DFT results

DFT-r2SCAN run on Ac₃ThBi₄ (Cmmm, #65) finished: unit cell volume = 623.8 Å³, number of atoms in the cell = 16
DFT-r2SCAN run on ZrTi₅NbBi (Amm2, #38) finished: unit cell volume = 300.3 Å³, number of formula units Z = 2
PET-OMat-S (machine-learned potential) run on L12 Pt3Fe (Pm-3m) finished: unit cell volume = 59.62 Å³, number of formula units Z = 1, volume per atom = 14.91 Å³
SevenNet-l3i5 (machine-learned potential) run on CaSnZr2O6 (P4/mmm) finished: unit cell volume (Z = 1) = 145.9 Å³
DFT-r2SCAN run on LaAu₃In₄ (R3̄m, #166) finished: volume of the unit cell (hexagonal axes) = 609.4 Å³, number of atoms in the cell = 24
DFT-r2SCAN run on Hf₂TiIr₉ (P3̄m1, #164) finished: cell volume V (Z = 1) = 180.1 Å³
DFT-r2SCAN run on CsInS₂ (I4/mcm, #140) finished: unit cell volume = 491.3 Å³, number of formula units Z = 4, volume per atom = 30.71 Å³
r2SCAN+rVV10 run on CsNa₅Se₃ (Cmcm, #63) finished: cell volume = 987.1 Å³, number of formula units Z = 4, volume per atom = 27.42 Å³
DFT-r2SCAN run on Os3IrAlSi3 (R-3m) finished: volume of the unit cell (hexagonal axes) = 307.9 Å³, number of formula units Z = 3
r2SCAN+rVV10 run on Cu6B3CN4 (P3m1) finished: volume of the unit cell (14 atoms) = 121.7 Å³
DFT-PBEsol run on ordered Ti₀.₅Zr₀.₅C (R3̄m, #166) finished: unit-cell volume (hexagonal axes) = 271.8 Å³, number of atoms in the cell = 24
DFT-PBE run on CrVF6Cl2 (Fm-3m) finished: volume of the conventional unit cell (40 atoms) = 516.3 Å³